1. Zn<sub>2</sub>Ag<sub>5</sub>Ca<sub>5</sub> (C2/m): r2SCAN real part of the relative permittivity at 633 nm -12, dielectric loss factor ε″ at 633 nm wavelength 9.4
2. ordered Hf<sub>0.5</sub>Ti<sub>1.5</sub>Fe (P4/mmm): r2SCAN log-log slope of magnetic moment versus volume 4.36, bulk modulus of elasticity 108 GPa
3. amorphous Ta80Hf13Si7 oxide: r²SCAN+rVV10 (remark: a learned potential made the glass) electronic dielectric constant 4.18, ε(0) 17.5
4. Au<sub>2</sub>YLaO<sub>4</sub> (P-6m2), 2/2 superlattice: MACE-MPA-0 (machine-learned potential) B<sub>0</sub> 105 GPa
5. film of CuAu(101) on HfO<sub>2</sub>(110) (polar orthorhombic hafnia structure): r²SCAN+rVV10 (remark: this method failed a lab check: a work of adhesion's change between two substrates) interfacial work of separation 1.19 J m⁻², effective work of adhesion min(W<sub>sep</sub>, 2γ_metal) 1.19 J m⁻², wetting angle θ 99 °
6. MnPtCuZn (F-43m): r2SCAN electronic density of states at the Fermi level N(E<sub>F</sub>) 0.28 per eV per atom
7. ZnBa<sub>2</sub>Se<sub>3</sub> (Pnma): r²SCAN+rVV10 energy offset between the first and second valence bands 0.00 eV
8. UCuFrSe<sub>3</sub> (Cmcm): r²SCAN+rVV10 shifted to the HSE06 gap refractive index in the long-wavelength limit 2.40, high-frequency relative permittivity 5.75, n(589 nm) 2.64, long-wavelength birefringence 0.318, double refraction for 589 nm light 0.585, lowest photon energy with direct absorption coefficient α<sub>dir</sub> ≥ 1 μm⁻¹ 2.34 eV
9. Ag<sub>3</sub>SrBa<sub>2</sub>O<sub>6</sub> (P4/mmm): r2SCAN (remark: metallic, and in good metals electrons carry most of the heat) Pugh's ratio B/G 2.65, longitudinal wave velocity 4.41 km/s, v<sub>t</sub> 2.21 km/s, Debye-averaged speed of sound 2.48 km/s, Θ<sub>D</sub> 285 K, minimum lattice thermal conductivity κ<sub>min</sub> 0.73 W/m-K
10. γ-NaAsSe<sub>2</sub> (Pc): r²SCAN+rVV10 shifted to the HSE06 gap refractive index at 589 nm at 3° to the c axis 3.08, n<sub>b</sub>(589 nm) 3.12, index of refraction at 589 nm approximately perpendicular to the bc-plane 3.66
11. amorphous zirconium silicon tellurium oxide (Zr/(Zr+Si+Te) = 0.21, Si/(Zr+Si+Te) = 0.1): r²SCAN+rVV10 (remark: a learned potential made the glass) harmonic phonon specific heat at 500 K 0.468 kJ/(kg K), harmonic phonon specific heat at 600 K 0.484 kJ/(kg K)
12. La4InGa2 (R-3m), (10-11) surface, 8.9 Å film: LDA workfunction 3.13 eV